According to r²SCAN, Zr2NiAu (Amm2, No. 38) has an E_above_hull of 63 meV/atom, a cohesive energy per atom of 5.33 eV/atom, a Fermi-level density of states of 0.82 per eV per atom, a γ_band of 7.72 mJ/(mol K²), a theoretical density of 9.76 g cm⁻³ and an E_form (SOC) of -0.500 eV/atom.
At the r²SCAN level, V12NiGa3 (Pmmm) shows an E_above_hull of 34 meV/atom, a cohesive energy per atom of 4.54 eV/atom, a Fermi-level density of states of 1.08 per eV per atom, a γ_band of 40.8 mJ/(mol K²) and a theoretical density of 6.87 g cm⁻³.